DFT results

| compound | space group | theory | unit cell volume (hexagonal axes, 42 atoms) [Å³] |
|---|---|---|---|
| Zn2In3AlO8 | R-3m | PBEsol | 497.5 |